{"compound": "tetragonal titanium dihydride", "method": "PET-OMAD-S (machine-learned potential)", "wavenumber of the lowest-lying optical phonon at the Brillouin zone centre (negative if imaginary) [cm⁻¹]": 1154}
{"compound": "alpha-Ti", "space_group": "P63/mmc", "system": "-0.8% biaxial strain in the (0001) plane", "method": "WC", "wavenumber of the lowest-lying optical phonon at the Brillouin zone centre (negative if imaginary) [cm⁻¹]": 120.3}
{"compound": "hcp elemental silver", "space_group": "P6_3/mmc, #194", "system": "+1% uniaxial strain parallel to [1-100]", "method": "PBEsol", "wavenumber of the lowest-lying optical phonon at the Brillouin zone centre (negative if imaginary) [cm⁻¹]": 71.83, "electron-phonon coupling constant λ": 0.149, "electronic mean free path at T = 300 K [nm]": 43.32, "lab value": "unstrained Ag (Fm-3m): electron–phonon coupling constant 0.1 (empirical, from tunnelling, Tc and specific heat)"}
{"compound": "TiLi2Al", "space_group": "Fm-3m, #225", "method": "PBEsol", "wavenumber of the lowest-lying optical phonon at the Brillouin zone centre (negative if imaginary) [cm⁻¹]": 239.9, "electron-phonon coupling constant λ": 0.411, "electronic mean free path at T = 300 K [nm]": 3.418}
{"compound": "C", "space_group": "Fd-3m", "system": "+0.8% uniaxial strain along [001]", "method": "GFN1-xTB (tight binding)", "wavenumber of the lowest-lying optical phonon at the Brillouin zone centre (negative if imaginary) [cm⁻¹]": 1312}
{"compound": "GaAl2As2Sb", "space_group": "I-4m2, #119", "method": "LDA", "wavenumber of the lowest-lying optical phonon at the Brillouin zone centre (negative if imaginary) [cm⁻¹]": 65.30}
{"compound": "Sc2InN3", "space_group": "P-3m1", "method": "PBEsol", "wavenumber of the lowest-lying optical phonon at the Brillouin zone centre (negative if imaginary) [cm⁻¹]": 119.5, "average ε_∞": 9.550, "orientation-averaged phonon thermal conductivity at 300 K [W/(m·K)]": 11.97, "lattice thermal conductivity perpendicular to the c axis at 300 K [W/(m·K)]": 13.54, "phonon thermal conductivity along the c-axis at 300 K [W/(m·K)]": 8.825, "mean κ_lat of the monoisotopic crystal at T = 300 K [W/(m·K)]": 11.98}
{"compound": "BaCaHfTiO6", "space_group": "F-43m", "method": "r²SCAN", "wavenumber of the lowest-lying optical phonon at the Brillouin zone centre (negative if imaginary) [cm⁻¹]": -160.0}